Computed values

InGa3N2AsP [Cm] / r2SCAN / volume of the unit cell 271.1 Å³ / number of formula units Z 2
Zr₄PtCu [I422] / MS-PBEl / unit cell volume 234.4 Å³ / number of atoms in the cell 12 / volume per atom 19.53 Å³
W₂S [P4/nmm] / rVV10 / cell volume V (6 atoms) 102.3 Å³ / volume per atom 17.05 Å³
NbMo₂Si₆ [C222] / HSE06 / unit cell volume (18 atoms) 244.2 Å³ / volume per atom 13.57 Å³